Simulation summary

compound; space group; case; theory; remark; result
RbAgReBr6; P-31c; -; r2SCAN+rVV10; -; "Br 4p orbital occupancy per atom 5.4; bromine 4p band centre (filled states only, valence band top at zero) -2.45 eV"
ZnTiTeO6; P-31c; at 300 K; r2SCAN; -; "median free path ℓ of the phonons that carry heat 9.7 nm; median group velocity vg of the heat carriers 3.1 km s⁻¹; median lifetime of the phonons responsible for heat conduction 3.8 ps"
film of cubic GaSb(111)A on rhombohedral GeSb2Te4(0001); -; -; r2SCAN+rVV10; -; "work of interfacial separation 0.45 J/m^2; minimum interfacial distance 2.89 Å"
Pd3TlH; Pm-3m, no. 221; -; r2SCAN + spin-orbit coupling; The undoped crystal's own electrons and holes change the coefficient by 10 μV/K or more up to 10²¹ per cm³ at 300 K, up to 10²¹ at 600 K and up to 10²¹ at 900 K, and the second set's often at heavier doping and lower temperature too. Those values hang on the overlap, and on giving electrons and holes the same relaxation time. r2SCAN can close a real gap. HSE06 gives these bands no gap; "intrinsic Seebeck coefficient at 300 K with DOS scattering 3 μV K⁻¹; intrinsic Seebeck coefficient at 600 K with DOS scattering 7 μV K⁻¹; intrinsic Seebeck coefficient at 900 K with DOS scattering 9 μV K⁻¹"
C4H10CuN2O4; C2/m, no. 12; -; r2SCAN+rVV10; -; compression modulus 31 GPa
Ca2MgPd3Ge4; P-4m2; -; r2SCAN; -; "shear modulus μ 25.3 GPa; modulus of elasticity in tension 69.1 GPa; Poisson ratio 0.37; calculated density 6.13 g/cm³; bulk modulus B 84.4 GPa; universal elastic anisotropy index 0.50"
MgGaAlTe2Se2; C2; at 300 K; r2SCAN+rVV10; -; "phonon frequency below which 50% of the heat is carried 36 cm-1; phonon frequency below which 90% of the heat is carried 79 cm-1"
BaLaGa4; Immm; -; r2SCAN; -; "principal component of the electric field gradient at the barium site 6.03 ×10²¹ V/m²; η of the EFG at Ba 0.70; unsigned quadrupole coupling constant (QCC) of Ba 34.4 MHz; highest-frequency Ba NQR line 18.5 MHz; principal component of the electric field gradient at the lanthanum site -5.14 ×10²¹ V/m²; η of the EFG at La 0.33"